First-principles data

Q: What does r²SCAN give for ScRhAl2 (Cmcm)?
A: The states at the Fermi level is 0.58 per eV per atom.

Task: estimate the r²SCAN result for Tl2ZnMg3Y2Gd (Amm2, No. 38).
Answer: states at the Fermi level per eV per atom of its element (Gd 5d) 0.58, states at the Fermi level per eV per atom of its element (Gd 4f) 0.036, states at the Fermi level per eV per atom of its element (Y 4d) 0.58, states at the Fermi level per eV per atom of its element (Zn 3d) 0.003, states at the Fermi level per eV per atom of its element (Tl 6s) 0.004 and states at the Fermi level per eV per atom of its element (Tl 6p) 0.44

Q: What does LDA give for LiClF2 (P63/mmc, No. 194)?
A: The lowest optical phonon at the zone centre (negative if imaginary) is -67.00 cm⁻¹.

Q: What does r²SCAN give for orthorhombic PdSi?
A: The bulk modulus is 163 GPa.

Q: What does GGA-PBEsol give for Pd4FeMn3 (P4/mmm, No. 123) (remark: not the ground state)?
A: The net moment is 2.04 μB per atom.

Q: What does r²SCAN give for AlGaRh4Co2 (P4/mmm, No. 123)?
A: The colour CIELAB (L*) is 80, the colour CIELAB (a*) is 0.00, the colour CIELAB (b*) is -1 and the colour CIELAB (C*) is 1.

Task: estimate the r²SCAN result for Mg15Sn (P-6m2).
Answer: energy of formation -0.02 eV per atom

Task: estimate the r²SCAN result for TlTiO5P (Pnna, No. 52).
Answer: electron density of states mass 3.4 m_e, effective density of conduction states at 300 K 1.6e+20 per cm³, distance to the next conduction band 0.00 eV, hole mass 1.4 m_e, hole density of states mass 1.6 m_e and effective density of valence states at 300 K 4.9e+19 per cm³

Task: estimate the r²SCAN result for Fe3VNb2 (R-3m, No. 166).
Answer: net moment 0.00 μB per atom

Task: estimate the isotropic Eliashberg theory in r2SCAN result for GaNb6As (Pm-3, No. 200).
Answer: superconducting temperature by isotropic Eliashberg theory in r2SCAN 23.5 K

Q: What does r²SCAN give for HfP2 (I4/mcm)?
A: The states at the Fermi level is 0.13 per eV per atom.

Q: What does r2SCAN+rVV10 give for non-crystalline Se43As33S24 (remark: a learned potential made the glass)?
A: The density is 3.90 g/cm³.